vdW-DF2 predicts that HfPdGe in F$\bar{4}$3m (constrained to the TiPdGe lattice) has a lowest optical phonon at the zone centre (negative if imaginary) of 170.1 cm⁻¹.

DFT (PBEsol) predicts that Hg4SiGe3Te4 in P3m1 (-2.25% biaxial strain in the (0001) plane) has a lowest optical phonon at the zone centre (negative if imaginary) of 44.15 cm⁻¹.